DFT results

When In16Sc15PrS48 (#1) is calculated with HSE06+D3, the volume is 23 Å³ per atom.
We ran r2SCAN-L on a neutral La interstitial in AuCuLaGe2 (#119) (supercell of 25 atoms) and found that its electronic density of states near the Fermi level (within about 0.4 eV) is 0.327 states/eV per atom.
When positive charge carriers (holes) in monoclinic WCdSr2O6 is calculated with r2SCAN + spin-orbit coupling, the Seebeck coefficient S at T = 900 K and doping concentration 1e+18 cm⁻³ is 853 μV/K, the Seebeck coefficient S at T = 900 K and doping concentration 1e+19 cm⁻³ is 655 μV/K, the Seebeck coefficient S at T = 900 K and doping concentration 1e+20 cm⁻³ is 456 μV/K and the Seebeck coefficient S at T = 900 K and doping concentration 1e+21 cm⁻³ is 259 μV/K.
When Hg2AsF3 (#2) is calculated with r2SCAN+rVV10, the average net Bader charge per Hg atom is 0.05 e, the average net Bader charge per As atom is 2.01 e and the average net Bader charge per F atom is -0.70 e.
When Al3Pt4Nd2 (#64) is calculated with DFT-r2SCAN, the lowest principal resistivity ρ_min at 300 K (phonon scattering only) is 68.10 μΩ-cm.
We ran r2SCAN with hybrid band edges on the InGaP2/Ti0.8Y0.2O1.9 interface (remark: a learned potential made the glass; this method failed its lab check) and found that its valence band offset (hole barrier) is 2.365 eV.
When the 4H-SiC(0001)/WIr3 interface is calculated with DFT-r2SCAN, the energy per unit interface area is 0.95 J/m^2.
We ran DFT-r2SCAN on Al2Th2C3 (#58) and found that its shear elastic modulus is 111 GPa, its Young's modulus (Y) is 268 GPa, its Poisson ratio (ν) is 0.20, its theoretical density is 8.32 g/cm³, its B is 149 GPa and its universal anisotropy index A^U is 0.02.
When Na2RbBS3 (#59) is calculated with r2SCAN+rVV10, the E_above_hull is 12 meV/atom, the cohesive energy E_c is 3.81 eV atom⁻¹ and the theoretical density is 2.35 g/cm³.
When Pd4Ti2HfAs4 (#6) is calculated with DFT-HSE06, the calculated electronic band gap is 0.0 eV.
When Pb2K2Se2S (#12) is calculated with r2SCAN+rVV10, the effective mass of holes in a direction inclined at 20° to [101] is 0.24 mₑ, the hole effective mass along [010] is 1.6 mₑ and the effective mass of holes in a direction inclined at 18° to [10−1] is 3.4 mₑ.
When Ga2AgLa (#166) is calculated with DFT-HSE06, the elastic stiffness c13 is 43.50 GPa, the elastic stiffness c33 is 91.24 GPa, the elastic stiffness c44 is 45.33 GPa, the Poisson's ratio ν_H in the Hill approximation is 0.271, the speed of sound (longitudinal, polycrystalline) is 4.112 km s⁻¹ and the transverse elastic wave velocity in the polycrystal is 2.304 km s⁻¹.
We ran DFT-r2SCAN on ThCr2Si2-type Co2ScSi2 and found that its shear elastic modulus is 106 GPa, its Young's modulus (Y) is 263 GPa, its Poisson ratio (ν) is 0.24, its theoretical density is 5.43 g/cm³, its B is 172 GPa and its universal anisotropy index A^U is 0.10.
We ran GW (G₀W₀@r2SCAN) on BeAs2 (C2/c) and found that its calculated E_g^dir is 1.21 eV, its quasiparticle residue at the top of the valence band is 0.76, its Z_CBM is 0.77, its calculated SOC-corrected band gap is 1.13 eV and its calculated minimum vertical band gap in the presence of SOC is 1.13 eV.
When CuGeAsSe (R3m) is calculated with MACE-MPA-0 (machine-learned potential), the min. optical phonon freq. at Γ (imag. as negative) is 59.93 1/cm.
When Cu2ScMg (#225) ((111) biaxial strain, ε_∥ = +2%, ε_⊥ = 0) is calculated with SevenNet-l3i5 (machine-learned potential), the min. optical phonon freq. at Γ (imag. as negative) is 98.05 1/cm.
We ran DFT-r2SCAN on La3Ge4 (#63) and found that its La 5d PDOS at E_F (states/eV/La atom) is 0.58, its La 4f PDOS at E_F (states/eV/La atom) is 0.042, its Ge 4s PDOS at E_F (states/eV/Ge atom) is 0.024 and its Ge 4p PDOS at E_F (states/eV/Ge atom) is 0.19.
We ran PET-MAD-S 1.6 (machine-learned potential) on Zr5BN4 (#87) and found that its volume is 13 Å³ per atom.
When IrGe2 (#12) is calculated with DFT-r2SCAN, the elastic modulus c11 is 317 GPa, the elastic modulus c12 is 128 GPa, the elastic modulus c13 is 91.1 GPa, the elastic modulus c22 is 197 GPa, the elastic modulus c23 is 125 GPa and the elastic modulus c33 is 274 GPa.
We ran DFT-PBEsol on AgAlBa2O4 (#123) (remark: without LO-TO splitting) and found that its highest Γ-point phonon frequency is 591 1/cm.
We ran DFT-r2SCAN on CuSeO4 (copper selenate) (#11) (at T = 600 K) and found that its phonon thermal conductivity (κ_ph) is 1.8 W/m-K, its isotopically pure lattice thermal conductivity is 1.8 W/m-K, its lattice thermal conductivity at a grain size of 100 nm is 1.6 W/m-K, its lattice component of thermal diffusivity is 0.57 mm²/s, its C_V per unit volume is 3.09 MJ/(m³ K) and its anharmonic phonon linewidth as a percentage of phonon frequency (weighted by heat capacity) is 6.3.
We ran r2SCAN+U on CrCoCuO4 (#91) (at T = 600 K) and found that its frequency ω at which the normalized cumulative κ_L of 100 nm grains reaches 50% is 126 1/cm and its frequency ω at which the normalized cumulative κ_L of 100 nm grains reaches 90% is 325 1/cm.
When Cd2Ba2As3 (#12) (at T = 300 K) is calculated with r2SCAN+rVV10, the 50% thermal conductivity accumulation frequency is 31 1/cm and the 90% thermal conductivity accumulation frequency is 84 1/cm.
When rock-salt strontium selenide (#225) is calculated with diffusion Monte Carlo on cohesion (with LDA's fixed nodes, against r2SCAN), the cohesive energy correction ΔE_coh from diffusion quantum Monte Carlo is 0.02 eV atom⁻¹.